First-principles data

r²SCAN+rVV10 gives stannite CdCu₂SiTe₄ (I4̄2m) a field gradient Vzz (Si) of -0.096 ×10²¹ V/m², a field gradient's asymmetry (Si) of 0.00, a field gradient Vzz (Te) of 38.8 ×10²¹ V/m² and a field gradient's asymmetry (Te) of 0.32. r²SCAN+rVV10 predicts that Im-3m Nb(110) on Cmc21 Si2N2O(110) has a shortest distance across of 2.16 Å and an interface dipole of 0.250 eV.